First-principles data

Ag5Li in Pmmm by HSE06 hybrid DFT => DOS within ~0.2 eV of EF 0.220 states/eV per atom
Sc2AgGa2 in C2/m by r2SCAN meta-GGA => electric field gradient (EFG) Vzz at silver nuclei 7.05 ×10²¹ V/m², asymmetry parameter of the electric field gradient at Ag 0.37
Mo2BP in P63/mmc by HSE06 hybrid DFT (remark: without LO-TO splitting) => highest optical phonon frequency at Γ 636 cm^-1
tetragonal silver monoxide, electron carriers by r2SCAN+SOC (remark: The undoped crystal's own electrons and holes change the coefficient by 10 μV/K or more up to 10¹⁹ per cm³ at 300 K, up to 10²⁰ at 600 K and up to 10²¹ at 900 K, and the second set's often at heavier doping and lower temperature too. Those values hang on the gap, and on giving electrons and holes the same relaxation time. r2SCAN usually makes a gap too narrow. HSE06 gives these bands a gap of 0.89 eV) => highest power factor normalised by the relaxation time at 300 K 25 ×10¹⁰ W/(m K² s), highest power factor normalised by the relaxation time at 600 K 41 ×10¹⁰ W/(m K² s), highest power factor normalised by the relaxation time at 900 K 42 ×10¹⁰ W/(m K² s)
HfV2Mn in Immm by HSE06 hybrid DFT => calculated E_gap 0.0 eV
Fe₂Pd₅Pt₅ in C2/m by r2SCAN meta-GGA => Bader volume averaged over Fe sites 9.9 Å^3, Bader volume averaged over Pd sites 14.5 Å^3, Bader volume averaged over Pt sites 16.9 Å^3
AcNiOsO₆ in P312 by r2SCAN+U => electric field gradient (EFG) Vzz at oxygen nuclei 4.17 ×10²¹ V/m², asymmetry parameter of the electric field gradient at O 0.72, size of the O NMR quadrupolar coupling CQ 2.58 MHz, highest NQR transition frequency for O 0.716 MHz
Ag₂SiTeSe₂ in Cmc2₁ by DFT (PBEsol) => strong-absorption onset (α = 10 μm⁻¹) 1.667 eV, reflectivity at 589 nm 32.35 %, n(589 nm) 3.399, extinction coefficient at 589 nm 0.864, n(193 nm) 1.893, extinction coefficient at 193 nm 1.847
Hg3Pb2Se5 in R3m by optPBE-vdW => formation energy from the elements -0.2 eV/atom
ScNb₅Ru₆ in P2/m by r2SCAN meta-GGA => perceptual lightness L* 80, a* (CIELAB colour) -2, CIELAB b* -2, chroma C* 2
(0001)-oriented BaFe₂Al₉ surface in P6/mmm, a half-occupied layer of Al termination above BaFe₂Al₃ by r2SCAN meta-GGA => magnetization integrated within the sphere around each topmost Fe atom 1.18 μ_B
Tl₃NpCl₆ in P2₁/c by r2SCAN+U => E_above_hull 33 meV per atom, density 5.30 g/cm^3
Na4OBrI in I4mm by SevenNet-l3i5 (machine-learned potential) => lowest zone-center optical phonon frequency (negative if imaginary) 55.98 cm^-1
NaCo₂CrF₈ in Cmmm by r2SCAN+U => 3d orbital population per Co atom (occupied states) 7.1, Co 3d-band center vs. VBM (occupied states) -2.22 eV, 3d orbital population per Cr atom (occupied states) 3.8, Cr 3d-band center vs. VBM (occupied states) -2.63 eV, 2p orbital population per F atom (occupied states) 5.7, F 2p-band center vs. VBM (occupied states) -4.08 eV
In₆AlP₅Sb₂ in R3m, -1.2% biaxial strain in the (0001) plane by r2SCAN meta-GGA => cell volume per atom 27 Å3/atom
SrGa₄O₇ in C2/c, +1.6% uniaxial strain along [001] by r2SCAN meta-GGA (remark: without LO-TO splitting) => highest optical phonon frequency at Γ 828 cm^-1
ZB gallium(III) arsenide, C_As-Ga_As associate by HSE06 hybrid DFT => binding energy (energy cost of separating the pair) for p-type limit, EF = Ev 0.54 eV, binding energy (energy cost of separating the pair) for EF = Ev + Eg/2 0.02 eV, binding energy (energy cost of separating the pair) for n-type limit, EF = Ec -0.47 eV, binding energy (energy cost of separating the pair) for neutral defects 0.59 eV
BaAgHgF₆ in P1 by r2SCAN meta-GGA => E_above_hull 68 meV per atom, cohesive energy (E_coh) 3.50 eV/atom, density 5.78 g/cm^3, formation energy with SOC -2.309 eV/atom
CaCdSi₂N₄ in I4̄ by SevenNet-0 (machine-learned potential) => formation energy from the elements -0.9 eV/atom
tungsten tetraboride in Immm by DFT (PBEsol) => DOS within ~0.4 eV of EF 0.095 states/eV per atom
norsethite barium magnesium carbonate in R3̄c, point defect Baᵢ by HSE06 hybrid DFT (remark: further charges may be stable) => (+2/+1) CTL above the VBM 4.27 eV, (+2/+1) CTL below the CBM 2.01 eV
CaGa₂P₂ in R3̄m by r2SCAN shifted to the HSE06 gap => calculated absorption threshold measured from the band-gap energy 1.05 eV, photon energy hν at the 10 per micron onset of direct absorption 2.52 eV, coefficient of direct absorption for 589 nm light 3.0 per μm, limiting efficiency of a 0.5-micrometre-thick solar cell based on the direct absorption spectrum 8.7 %
MoCr₄Al in F4̄3m, +1.5% uniaxial strain along [110] by PET-OMAD-S (machine-learned potential) => cell volume per atom 13 Å3/atom
(201̄)-oriented YMgAu₄ surface in C2/m, MgAu₂ termination above YAu₂ and, on the other side, YAu₂ termination above MgAu₂ by r2SCAN meta-GGA => average surface energy of the two slab faces 1.20 J/m2, average of the principal surface stresses (mean of both faces, tension positive) 1.8 N/m
MnInPaO6 in P312 by r2SCAN+U => formation energy from the elements -2.6 eV/atom
Pr₂Zn₆Ge₃ in P6̄2m by r2SCAN meta-GGA => 5d orbital population per Pr atom (occupied states) 2.6, DOS-weighted average of E − EF over occupied Pr 5d states -2.85 eV, 3d orbital population per Zn atom (occupied states) 10, DOS-weighted average of E − EF over occupied Zn 3d states -8.05 eV, 4s orbital population per Ge atom (occupied states) 1.5, DOS-weighted average of E − EF over occupied Ge 4s states -9.38 eV
K₂NaCrO₄ in I4̄ by HSE06 hybrid DFT => calculated E_gap 2.5 eV
Sr6MgRu2O12 in C2/m by r2SCAN meta-GGA => ω_max 807 cm^-1, phonon band center 303 cm^-1, Debye temperature ΘD based on the mean phonon frequency ⟨ω⟩ 581 K, largest phonon band gap 0 cm^-1, vibrational energy at 0 K 56.4 meV per atom, cV(298 K) 0.453 kJ/(kg K)
Ca₃Pt₃Al in Cmcm by r2SCAN meta-GGA => interband imaginary permittivity ε″ at 3 eV 7.9, interband imaginary permittivity ε″ at 5 eV 6.0
MoC(101̄0)/Cs₂P₃(100) interface by r2SCAN+rVV10 with HSE06 band edges (remark: this method failed a lab check: a barrier's change between two metals on one substrate) => n-type SBH 0.61 eV, p-type SBH 0.78 eV
MgTiZn₆ in P4/mmm by r2SCAN meta-GGA => absorption cross section per unit volume of a small sphere in water from 400 to 700 nm 9.4 μm²/μm³, absorption cross section per unit volume of a small sphere in water from 700 to 1350 nm 4.9 μm²/μm³
AcMg2In2 in I4/mmm by r2SCAN meta-GGA => electric field gradient (EFG) Vzz at actinium nuclei 12.9 ×10²¹ V/m², asymmetry parameter of the electric field gradient at Ac 0.00, electric field gradient (EFG) Vzz at magnesium nuclei -0.74 ×10²¹ V/m², asymmetry parameter of the electric field gradient at Mg 0.00, size of the Mg NMR quadrupolar coupling CQ 3.56 MHz, highest NQR transition frequency for Mg 1.07 MHz